DFT results

We ran r2SCAN+rVV10 on Pbca ZnSb(010) on I4/mmm Ba2ZnN2(001) and found that its work of separation is 0.704 J/m², its shortest distance across is 1.83 Å and its interface dipole is 2.13 eV.